Simulation summary

- InAl4P4As in Imm2, neutral P vacancy (site 2 of 4), 30-atom cell: DFT (PBEsol) (remark: doubtful) M_tot per cell 0.500 μB, largest atomic spin magnetic moment 0.032 μB
- MoCaSr2O6 in P21/c, molybdenum vacancy: r2SCAN with HSE06 band edges (4-/6-) CTL above the VBM 3.17 eV, (4-/6-) CTL below the CBM 0.62 eV
- Co3VSc2 in P63/mmc: DFT (r2SCAN) worst-axis ρ0λ 18.8 ×10⁻¹⁶ Ω m²
- La3Ga3Al2SnO14 in P321: DFT (r2SCAN) CBM effective mass 0.48 m_0
- GaMg in I41/a, (1 1 0) surface plane: DFT (PBEsol) surface energy σ 0.8 J/m²
- ZnSrCl4 in I41/a: r2SCAN+rVV10 CBM effective mass 0.44 m_0
- SrNiSeO6 in P312, at 6 GPa: HSE06+BSE lowest bright exciton energy 2.309 eV
- Ag3SBr in Cmcm: DFT (r2SCAN) electron density-of-states effective mass 0.20 m_0, effective conduction band density of states (300 K) 2.2e+18 cm^-3, CB1–CB2 separation 1.26 eV, hole effective mass mp* 0.86 m_0, effective hole mass for density of states calculations 1.3 m_0, 300 K effective density of valence-band states NV 3.8e+19 cm^-3